At the DFT (PBEsol) level, BeS2Zn (space group P6_3mc, no. 186) shows an enthalpy of formation of -0.90 eV atom⁻¹.
At the DFT (PBE) level, δ-MoN (space group P6_3mc, no. 186) shows an enthalpy of formation of -0.40 eV atom⁻¹. Measurements on MoN (phase not stated) find a formation enthalpy of -17 kcal/mol.